We ran r²SCAN on MgAuGe [F-43m] and found that its E_hull is 50 meV/atom, its cohesion energy is 3.36 eV atom⁻¹, its electronic density of states at the Fermi level N(EF) is 0.34 per eV per atom, its unrenormalised electronic heat capacity coefficient is 2.43 mJ/(mol K²), its density ρ is 8.22 g/cm^3 and its SOC-corrected formation energy is -0.382 eV atom⁻¹. We ran r²SCAN on Ba(AsF6)F [P-1] and found that its S_vib at 50 K is 31.5 J/(mol K), its S_vib at 100 K is 81.0 J/(mol K), its S_vib at 200 K is 165.6 J/(mol K), its S_vib at 298 K is 231.3 J/(mol K), its S_vib at 600 K is 369.9 J/(mol K) and its S_vib at 1000 K is 479.7 J/(mol K). When MgTi4N5 [C2/m] is calculated with r2SCAN, harmonic, at constant volume, the harmonic heat capacity at 298 K by r2SCAN is 181 J/(mol K). When Tm2YbSe4 [Pnma] is calculated with r2SCAN+rVV10, the E_hull is 0.0 meV/atom, the electronic density of states at the Fermi level N(EF) is 0.34 per eV per atom, the unrenormalised electronic heat capacity coefficient is 5.67 mJ/(mol K²) and the density ρ is 7.80 g/cm^3. When garnet-type Na3Li3Cr2F12 is calculated with r2SCAN+U, the S_vib at 50 K is 26 J/(mol K), the S_vib at 100 K is 110 J/(mol K), the S_vib at 200 K is 288 J/(mol K), the S_vib at 298 K is 438 J/(mol K), the S_vib at 600 K is 748 J/(mol K) and the S_vib at 1000 K is 994 J/(mol K). We ran PBEsol+DMFT on a (110) film of W2IrRh (about 8 Å thick) and found that its electronic specific-heat coefficient γ is 9.312 mJ/(mol K²). When Ba2SrS3 [P-3m1] is calculated with r²SCAN, the lowest optical phonon frequency at Γ (imaginary shown as negative) is 66.84 cm^-1, the orientation-averaged linear thermal expansion coefficient αL(300 K) is 12.79 10⁻⁶/K, the linear thermal expansion coefficient perpendicular to the c axis at 300 K is 12.78 10⁻⁶/K, the linear expansion coefficient α∥c at 300 K is 12.80 10⁻⁶/K, the macroscopic Grüneisen parameter at 300 K is 1.415 and the isobaric heat capacity at 300 K is 145.74 J/(mol K). When LaRhIrSb2 [P4/nmm] is calculated with r²SCAN, the E_hull is 0.0 meV/atom, the cohesion energy is 5.19 eV atom⁻¹, the electronic density of states at the Fermi level N(EF) is 0.59 per eV per atom, the unrenormalised electronic heat capacity coefficient is 6.90 mJ/(mol K²), the density ρ is 10.26 g/cm^3 and the SOC-corrected formation energy is -0.861 eV atom⁻¹. We ran r²SCAN on Sc5ZrAs6 [C2/m] and found that its E_hull is 0.0 meV/atom, its cohesion energy is 5.15 eV atom⁻¹, its electronic density of states at the Fermi level N(EF) is 0.19 per eV per atom, its unrenormalised electronic heat capacity coefficient is 5.4 mJ/(mol K²) and its density ρ is 5.19 g/cm^3. When Ag6TeO6 [R-3] is calculated with r²SCAN, the CV,m at 50 K is 105 J/(mol K), the CV,m at 100 K is 165 J/(mol K), the CV,m at 200 K is 239 J/(mol K), the CV,m at 298 K is 276 J/(mol K), the CV,m at 600 K is 309 J/(mol K) and the CV,m at 1000 K is 318 J/(mol K). When YNiIn [P63/mmc] is calculated with PBEsol+DMFT, the electronic specific-heat coefficient γ is 5.775 mJ/(mol K²). We ran GGA-PBEsol on GaAl5P6 [Pmm2] and found that its lowest optical phonon frequency at Γ (imaginary shown as negative) is 80.11 cm^-1, its orientation-averaged linear thermal expansion coefficient αL(300 K) is 2.888 10⁻⁶/K, its macroscopic Grüneisen parameter at 300 K is 0.443, its isobaric heat capacity at 300 K is 250.2 J/(mol K) and its entropy (298.15 K) is 269.4 J/(mol K). When a-Zr–Ni–Cu–Si (54 at.% Zr, 21 at.% Ni, 17 at.% Cu and 8 at.% Si) is calculated with r²SCAN (remark: a learned potential made the glass), the vibrational contribution to the entropy at 300 K is 4.26 k_B per atom and the ZPVE is 29.6 meV/atom. We ran r2SCAN+rVV10 on FrHfCl14 [P1] and found that its E_hull is 81 meV/atom, its electronic density of states at the Fermi level N(EF) is 0.49 per eV per atom, its unrenormalised electronic heat capacity coefficient is 18.4 mJ/(mol K²), its density ρ is 3.09 g/cm^3 and its SOC-corrected formation energy is -1.045 eV atom⁻¹. When Zr2MnZn6 [P-3m1] is calculated with r²SCAN, the E_hull is 50 meV/atom, the cohesion energy is 2.85 eV atom⁻¹, the electronic density of states at the Fermi level N(EF) is 0.52 per eV per atom, the unrenormalised electronic heat capacity coefficient is 10.98 mJ/(mol K²) and the density ρ is 7.25 g/cm^3. When Rb3NaU2Te6 [C2/m] is calculated with r2SCAN+rVV10, the E_hull is 0.0 meV/atom, the cohesion energy is 3.76 eV atom⁻¹, the electronic density of states at the Fermi level N(EF) is 0.19 per eV per atom, the unrenormalised electronic heat capacity coefficient is 5.5 mJ/(mol K²), the density ρ is 5.55 g/cm^3 and the SOC-corrected formation energy is -1.208 eV atom⁻¹. We ran r²SCAN on SrNiRhGa2 [I-4m2] and found that its E_hull is 36 meV/atom, its cohesion energy is 4.08 eV atom⁻¹, its electronic density of states at the Fermi level N(EF) is 0.32 per eV per atom, its unrenormalised electronic heat capacity coefficient is 3.75 mJ/(mol K²) and its density ρ is 6.92 g/cm^3. When HfFe4Pd [F-43m] is calculated with PBEsol+DMFT, the electronic specific-heat coefficient γ is 181.68 mJ/(mol K²). We ran r²SCAN on ZrRhAu2 [I-4m2] and found that its E_hull is 11 meV/atom, its cohesion energy is 5.12 eV atom⁻¹, its electronic density of states at the Fermi level N(EF) is 0.33 per eV per atom, its unrenormalised electronic heat capacity coefficient is 3.08 mJ/(mol K²), its density ρ is 14.34 g/cm^3 and its SOC-corrected formation energy is -0.649 eV atom⁻¹. When IrAgZn2 [P4/mmm] is calculated with r²SCAN, the E_hull is 56 meV/atom, the cohesion energy is 3.40 eV atom⁻¹, the electronic density of states at the Fermi level N(EF) is 0.25 per eV per atom, the unrenormalised electronic heat capacity coefficient is 2.40 mJ/(mol K²), the density ρ is 12.53 g/cm^3 and the SOC-corrected formation energy is -0.155 eV atom⁻¹. When LiLa2ThS5 [Cmc21] is calculated with r²SCAN, the E_hull is 60 meV/atom, the cohesion energy is 5.58 eV atom⁻¹, the electronic density of states at the Fermi level N(EF) is 0.19 per eV per atom, the unrenormalised electronic heat capacity coefficient is 3.96 mJ/(mol K²), the density ρ is 5.39 g/cm^3 and the SOC-corrected formation energy is -2.229 eV atom⁻¹. We ran PBEsol+DMFT on Ta2W3Mo4 [P-3m1] and found that its electronic specific-heat coefficient γ is 8.235 mJ/(mol K²). We ran r²SCAN on SrBiPtO6 [P312] and found that its E_hull is 53 meV/atom, its cohesion energy is 4.30 eV atom⁻¹, its electronic density of states at the Fermi level N(EF) is 0.43 per eV per atom, its unrenormalised electronic heat capacity coefficient is 9.18 mJ/(mol K²), its density ρ is 7.20 g/cm^3 and its SOC-corrected formation energy is -1.290 eV atom⁻¹. We ran r²SCAN on Mg2Ga2Al3 [C2/m] and found that its E_hull is 47 meV/atom, its cohesion energy is 2.89 eV atom⁻¹, its electronic density of states at the Fermi level N(EF) is 0.26 per eV per atom, its unrenormalised electronic heat capacity coefficient is 4.27 mJ/(mol K²) and its density ρ is 3.51 g/cm^3. We ran PBEsol+DMFT on Hf2PdN [R-3m] and found that its electronic specific-heat coefficient γ is 5.880 mJ/(mol K²). When Sr2CaS3 [Immm] is calculated with r2SCAN+rVV10, the S_vib at 50 K is 14.4 J/(mol K), the S_vib at 100 K is 57.6 J/(mol K), the S_vib at 200 K is 136.2 J/(mol K), the S_vib at 298 K is 190.2 J/(mol K), the S_vib at 600 K is 291.0 J/(mol K) and the S_vib at 1000 K is 367.2 J/(mol K). We ran r²SCAN on Au3Al [Immm] and found that its E_hull is 37 meV/atom, its cohesion energy is 3.68 eV atom⁻¹, its electronic density of states at the Fermi level N(EF) is 0.22 per eV per atom, its unrenormalised electronic heat capacity coefficient is 2.08 mJ/(mol K²), its density ρ is 15.21 g/cm^3 and its SOC-corrected formation energy is -0.232 eV atom⁻¹. When Pd2ZrO6 [P-31m] is calculated with r²SCAN, the CV,m at 50 K is 16.2 J/(mol K), the CV,m at 100 K is 55.8 J/(mol K), the CV,m at 200 K is 124.2 J/(mol K), the CV,m at 298 K is 164.7 J/(mol K), the CV,m at 600 K is 206.1 J/(mol K) and the CV,m at 1000 K is 217.8 J/(mol K). We ran PBEsol+DMFT on the (010) face of Ba2Cu3O5 [Immm] (film 3.9 angstroms in thickness) and found that its electronic specific-heat coefficient γ is 18.69 mJ/(mol K²). We ran r²SCAN on SrCa2CuF8 [P-1] and found that its S_vib at 50 K is 23 J/(mol K), its S_vib at 100 K is 83 J/(mol K), its S_vib at 200 K is 209 J/(mol K), its S_vib at 298 K is 307 J/(mol K), its S_vib at 600 K is 502 J/(mol K) and its S_vib at 1000 K is 650 J/(mol K). When Na2UO2Se2 [C2/m] is calculated with r²SCAN, the CV,m at 50 K is 58.1 J/(mol K), the CV,m at 100 K is 109.9 J/(mol K), the CV,m at 200 K is 144.2 J/(mol K), the CV,m at 298 K is 156.8 J/(mol K), the CV,m at 600 K is 168.7 J/(mol K) and the CV,m at 1000 K is 172.2 J/(mol K). We ran r²SCAN on Mg2FeCo3 [R-3m] and found that its E_hull is 99 meV/atom, its cohesion energy is 3.69 eV atom⁻¹, its electronic density of states at the Fermi level N(EF) is 0.57 per eV per atom, its unrenormalised electronic heat capacity coefficient is 8.04 mJ/(mol K²) and its density ρ is 5.74 g/cm^3.